{"formula": "La2MnPdO6", "sg": "P21/c", "xc": "r²SCAN+U", "unit cell volume (20 atoms) [Å³]": 251.4}
{"formula": "W2IrAg", "sg": "Pmmm", "xc": "rev-vdW-DF2", "unit cell volume (4 atoms) [Å³]": 62.00}
{"formula": "KCoF3", "sg": "P4/mmm", "xc": "DFT (PBEsol)", "remark": "doubtful: it relaxed to a cell whose proportions differ from the given one's by over 8%", "cell volume V (5 atoms) [Å³]": 64.98}
{"formula": "CrMo2Mn6Si3", "sg": "C2/m", "xc": "HSE06 hybrid DFT", "volume of the unit cell [Å³]": 272.1, "number of atoms in the cell": 24, "volume per atom [Å³]": 11.34}
{"formula": "TaW2Mo3", "sg": "P4/mmm", "xc": "DFT (PBEsol)", "cell volume (Z = 1) [Å³]": 94.61, "volume per atom [Å³]": 15.77}
{"formula": "HfPt", "sg": "Pmma", "xc": "DFT (PBE)", "unit cell volume [Å³]": 74.12, "number of formula units Z": 2}
{"formula": "HfSi2", "sg": "Fddd", "xc": "MACE-MPA-0 (machine-learned potential)", "volume of the unit cell (Z = 8) [Å³]": 387.1}
{"formula": "HfSc2Pt2Ag3", "sg": "Amm2", "xc": "MACE-MPA-0 (machine-learned potential)", "unit-cell volume (Z = 2) [Å³]": 310.4}
{"formula": "SrMg5Sb4", "sg": "P-3m1", "xc": "vdW-DF", "conventional cell volume [Å³]": 300.1, "number of formula units Z": 1}
{"formula": "Ba5SrS6", "sg": "C2/m", "xc": "r2SCAN meta-GGA", "unit cell volume (Z = 2) [Å³]": 773.4}
{"formula": "Mg2Cd3ZnO6", "sg": "C2", "xc": "DFT (PBEsol)", "unit cell volume (24 atoms) [Å³]": 405.8}
{"formula": "Au2ZrAl", "sg": "Fm-3m", "xc": "r2SCAN meta-GGA", "volume of the unit cell [Å³]": 288.8, "number of atoms in the cell": 16}
{"formula": "Na2MgSn", "sg": "P63/mmc", "xc": "BLYP", "unit cell volume [Å³]": 234.6, "number of atoms in the cell": 8}
{"formula": "NiRhF6", "sg": "Fm-3m", "xc": "r²SCAN+U", "volume of the conventional unit cell (32 atoms) [Å³]": 472.0, "volume per atom [Å³]": 14.75}
{"formula": "FeB-type MnB", "sg": "Pnma", "xc": "DFT (PBEsol)", "volume of the unit cell (8 atoms) [Å³]": 64.56}
{"formula": "Ta2Pd2AlIn", "sg": "P-4m2", "xc": "r2SCAN meta-GGA", "cell volume [Å³]": 113.7, "number of formula units Z": 1, "volume per atom [Å³]": 18.95}